Calculated properties

Compound & Space group & Method & Result \\
\hline
corundum-type diindium trioxide & - & r²SCAN & Fröhlich coupling constant α for electrons 0.879; electron polaron binding energy 60 meV; polaron effective mass m*p (electron) 0.22 m₀; average longitudinal optical (LO) phonon energy 68 meV \\
Y2In2SeS3 & P3m1, No. 156 & r2SCAN+rVV10 and r2SCAN & Fröhlich coupling constant α for electrons 1.55; electron polaron binding energy 39 meV; polaron effective mass m*p (electron) 0.59 m₀; valence-band Fröhlich constant 1.33; hole polaron binding energy 33 meV; m_pol (holes) 0.39 m₀ \\
lanthanum dimolybdate & P1, No. 1 & r²SCAN & Fröhlich coupling constant α for electrons 7.90; average longitudinal optical (LO) phonon energy 51 meV \\
Mg2Sn3O8 & P63mc, No. 186 & r²SCAN & Fröhlich coupling constant α for electrons 1.34; electron polaron binding energy 99 meV; polaron effective mass m*p (electron) 0.39 m₀; valence-band Fröhlich constant 5.18; hole polaron binding energy 413 meV; average longitudinal optical (LO) phonon energy 73 meV \\
germanium(II) sulfide & P212121, No. 19 & r²SCAN & Fröhlich coupling constant α for electrons 0.835; electron polaron binding energy 25 meV; valence-band Fröhlich constant 1.08; hole polaron binding energy 33 meV; m_pol (holes) 1.1 m₀; average longitudinal optical (LO) phonon energy 30 meV \\
YAgOSe & P4/nmm & r²SCAN & Fröhlich coupling constant α for electrons 1.27; electron polaron binding energy 37 meV; polaron effective mass m*p (electron) 0.33 m₀; valence-band Fröhlich constant 2.34; hole polaron binding energy 70 meV; m_pol (holes) 1.1 m₀ \\
CaLaAsS & R3m, No. 160 & r2SCAN+rVV10 and r2SCAN & Fröhlich coupling constant α for electrons 0.951; electron polaron binding energy 31 meV; polaron effective mass m*p (electron) 0.42 m₀; valence-band Fröhlich constant 1.30; hole polaron binding energy 42 meV; m_pol (holes) 0.98 m₀ \\
MgInGaSe4 & I-4 & r2SCAN+rVV10 and r2SCAN & Fröhlich coupling constant α for electrons 0.496; electron polaron binding energy 15 meV; polaron effective mass m*p (electron) 0.20 m₀; valence-band Fröhlich constant 1.14; hole polaron binding energy 35 meV; m_pol (holes) 1.3 m₀ \\
LiAuF6 & R-3 & r²SCAN & Fröhlich coupling constant α for electrons 7.63; valence-band Fröhlich constant 5.25; hole polaron binding energy 312 meV; average longitudinal optical (LO) phonon energy 55 meV \\
Pb4(CO3)Cl6·H2O & P21/m, No. 11 & r2SCAN+rVV10 and r2SCAN & Fröhlich coupling constant α for electrons 3.31; electron polaron binding energy 93 meV; polaron effective mass m*p (electron) 1.1 m₀; valence-band Fröhlich constant 5.94; average longitudinal optical (LO) phonon energy 27 meV \\
Sr3BiRhO6 & R-3c & r²SCAN & Fröhlich coupling constant α for electrons 5.58; valence-band Fröhlich constant 3.61; hole polaron binding energy 183 meV; m_pol (holes) 5.1 m₀; average longitudinal optical (LO) phonon energy 48 meV \\
SrGaO(BO3) & Pccn, No. 56 & r²SCAN & Fröhlich coupling constant α for electrons 2.94; electron polaron binding energy 153 meV; polaron effective mass m*p (electron) 0.95 m₀; valence-band Fröhlich constant 10.2; average longitudinal optical (LO) phonon energy 50 meV \\